Calculated properties

1. titanium nitride: DFT-r2SCAN interband ε2 (0.5 eV) 27, interband ε2 (0.75 eV) 11, interband ε2 (1 eV) 5.2, interband ε2 (1.25 eV) 3.7, interband ε2 (1.5 eV) 1.8, interband ε2 (2 eV) 1.6
2. Ca3Pd7Ga4 (C2/m): DFT-r2SCAN interband ε2 (0.5 eV) 91, interband ε2 (0.75 eV) 60, interband ε2 (1 eV) 42, interband ε2 (1.25 eV) 30, interband ε2 (1.5 eV) 22, interband ε2 (2 eV) 15